Computed values

- Ti4VC2N3 (space group R3m, #160), lead on the titanium site (site 1 of 4), 1 in 16: HSE06 substitution energy E_sub 9.90 eV
- HfZr3CN3 (110) (space group P4mm, #99), 9.1 Å film: HISS theoretical bandgap 0.00 eV